## Ni2RhAl5 in No. 44
HSE results
unit cell volume (Z = 2): 210.3 Å³

## La2Mn3AuSi4 in No. 115
PET-OMat-S (machine-learned potential) results
unit cell volume: 177.9 Å³
number of formula units Z: 1

## zinc-blende CdS in F-43m
GGA-PBEsol results
unit cell volume: 198.4 Å³
number of formula units Z: 4

## In4Sn4SbP3 in No. 215
AM05 results
unit cell volume: 332.2 Å³
number of formula units Z: 1

## Cs2NaVF6 in No. 166
r²SCAN results
unit cell volume (hexagonal axes, 60 atoms): 1031 Å³

## half-Heusler TiPdSn in F-43m
r²SCAN results
unit cell volume (Z = 4): 235.6 Å³

## VMo2 in No. 12
PET-MAD-S 1.6 (machine-learned potential) results
unit cell volume: 178.6 Å³
number of atoms in the cell: 12

## Pt9LiAg2 in No. 164
MACE-MPA-0 (machine-learned potential) results
unit cell volume: 185.4 Å³
number of formula units Z: 1
volume per atom: 15.45 Å³

## MgZnIn in C2/m
GGA-PBEsol results
unit cell volume: 244.5 Å³
number of atoms in the cell: 12
volume per atom: 20.38 Å³

## Sr2Pd5Ga3 in Ibam
r²SCAN results
unit cell volume: 797.6 Å³
number of formula units Z: 4

## TbZrP2 in No. 166
r²SCAN results
unit cell volume (hexagonal axes, Z = 3): 246.0 Å³

## Ti4CN in I-4m2
GGA-PBEsol results
unit cell volume (12 atoms): 152.3 Å³

## Fr8Hg2AsP3 in No. 6
HSE results
unit cell volume (14 atoms): 679.4 Å³

## Co7Ir in Fm-3m
GGA-PBE results
unit cell volume: 367.7 Å³
number of formula units Z: 4

## beta-MgAgSb in P4/nmm
r²SCAN+D3(BJ) results
unit cell volume (Z = 2): 129.8 Å³
volume per atom: 21.64 Å³

## Sc6Ru3Pd2 in No. 71
SevenNet-l3i5 (machine-learned potential) results
unit cell volume (Z = 2): 411.3 Å³

## TaHf7 in No. 139
PET-MAD-S 1.6 (machine-learned potential) results
unit cell volume (Z = 2): 342.9 Å³

## Hf2SnSb3 in No. 115
rev-vdW-DF2 results
unit cell volume: 142.6 Å³
number of formula units Z: 1
volume per atom: 23.76 Å³

## SrMoS4 in No. 88
r²SCAN results
unit cell volume (24 atoms): 630.3 Å³

## Y4GaN5 in No. 71
HSE results
unit cell volume (20 atoms): 272.2 Å³

## Se in No. 221
r²SCAN results
unit cell volume: 22.33 Å³
number of atoms in the cell: 1

## YScIn2Al2N6 in No. 156
PET-OMAD-S+D3(BJ) (machine-learned potential) results
unit cell volume: 131.0 Å³
number of atoms in the cell: 12
volume per atom: 10.92 Å³

## LaPt3P in P4mm
HSE results
unit cell volume: 90.92 Å³
number of atoms in the cell: 5

## RbBiSn2Cl8 in No. 2
r²SCAN+rVV10 results
unit cell volume: 373.6 Å³
number of formula units Z: 1